DFT results

Q: What does DFT (r2SCAN) give for orthorhombic Zn₃Ag₃Mg₂ (Pmmm)?
A: The interband ε2 (3 eV) is 8.6 and the interband ε2 (5 eV) is 2.2.

Q: What does r²SCAN+D3(BJ) give for triclinic ordered SnS₁.₅Se₀.₅ (P1̄) (-2.4% biaxial strain parallel to (001)) (remark: doubtful)?
A: The hole mass (harmonic mean over directions) is 0.619 m_e.

Q: What does r²SCAN+rVV10 give for Na4Ce3MnSe8 (R-3m)?
A: The electrons per atom (filled shells, Ce 5d) is 1.9, the electrons per atom (filled shells, Ce 4f) is 1.2, the electrons per atom (filled shells, Mn 3d) is 5.3, the band centre from the Fermi level (filled shells, Mn 3d) is -3.16 eV and the electrons per atom (filled shells, Se 4p) is 4.8.

Q: What does DFT (r2SCAN) give for Bi-site Y in rhombohedral BFO (R3c) (1 out of 8)?
A: The substitution energy is -6.26 eV.

Task: estimate the DFT (r2SCAN) result for SrIrSi (Cmce).
Answer: width of hyperbolic range 0.05 eV and mean interband ε2 from 800 to 2500 nm 22

Task: estimate the r²SCAN+rVV10 result for K2LaPuSe4 (P2/m).
Answer: electrons per atom (filled shells, Pu 5f) 5.3, band centre from the valence band top (filled shells, Pu 5f) -0.66 eV, electrons per atom (filled shells, Se 4p) 4.8 and band centre from the valence band top (filled shells, Se 4p) -2.24 eV

Q: What does r²SCAN+rVV10 give for Cs2GeSe4 (C2/m)?
A: The hole mass (along b) is 0.35 m_e, the hole mass (along a) is 2.7 m_e and the hole mass (normal to the ab plane) is 15 m_e.

Q: What does r²SCAN+rVV10 give for amorphous Hf₀.₆₆Si₀.₂₅Al₀.₀₉O₁.₉₅₅ (remark: a learned potential made the glass)?
A: The density is 7.194 g/cm³, the Young's modulus is 119.369 GPa, the mean coordination of the cations is 5.517, the mean bond length is 1.993 Å and the formation energy is -3.462 eV/atom.

Task: estimate the DFT (r2SCAN) result for trigonal Al₆Ga₈Ag (P3̄).
Answer: states at the Fermi level per eV per atom of its element (Ag 4d) 0.043, states at the Fermi level per eV per atom of its element (Ga 4s) 0.068, states at the Fermi level per eV per atom of its element (Ga 4p) 0.26 and states at the Fermi level per eV per atom of its element (Al 3p) 0.21

Task: estimate the hybrid DFT (HSE06) result for Hf2Rh5As (Pbam).
Answer: computed band gap with spin-orbit coupling 0.00 eV

Q: What does r²SCAN+rVV10 give for a MgF₂(100)/CaTiO₃(001) junction?
A: The work of separation is 1.75 J/m², the shortest distance across is 2.01 Å and the interface dipole is 1.41 eV.

Task: estimate the DFT (r2SCAN) result for wurtzite-stannite copper zinc silicon selenide.
Answer: lattice thermal conductivity in its best direction at 300 K by the Boltzmann equation in r2SCAN 5.44 W/(m K)

Task: estimate the DFT (r2SCAN) result for orthorhombic Bi₂O₂S (bismuth oxysulphide) (Pnnm).
Answer: density 8.87 g/cm³, energy above competing phases -29 meV/atom and cohesive energy 3.68 eV/atom

Q: What does hybrid DFT (HSE06) give for monoclinic Tc₂SbO₆ (C2/c)?
A: The computed least direct gap is 0.62 eV.

Task: estimate the DFT (r2SCAN) result for tetragonal Sn₄Cu₃MgBa₂ (P4̄m2).
Answer: unscreened plasma energy of free electrons 4.52 eV, least unscreened plasma energy over polarisations 3.27 eV, lowest plasmon 11.60 eV, plasmonic quality −ε1/ε2 at 633 nm 0.04, sunlight absorbed by an opaque piece 43 % and daylight through a 10 nm film 40 %

Task: estimate the r²SCAN+rVV10 result for P6/mmm SrAg5(0001) on P4bm Ba2TiSi2O8(100) (remark: this method failed a lab check: work of separation).
Answer: work of separation 0.78 J/m²